Computed values

With DFT (r2SCAN), we obtain for GePd6Sc in Amm2 a PDOS(EF) of scandium 3d orbitals per eV per atom of Sc of 0.31, a PDOS(EF) of palladium 4d orbitals per eV per atom of Pd of 0.27, a PDOS(EF) of germanium 4s orbitals per eV per atom of Ge of 0.12 and a PDOS(EF) of germanium 4p orbitals per eV per atom of Ge of 0.40.
With DFT (r2SCAN), we obtain for LaCoRhSi2 in I-4m2 a PDOS(EF) of lanthanum 5d orbitals per eV per atom of La of 0.68, a PDOS(EF) of lanthanum 4f orbitals per eV per atom of La of 0.070, a PDOS(EF) of cobalt 3d orbitals per eV per atom of Co of 0.65, a PDOS(EF) of rhodium 4d orbitals per eV per atom of Rh of 0.42 and a PDOS(EF) of silicon 3p orbitals per eV per atom of Si of 0.30.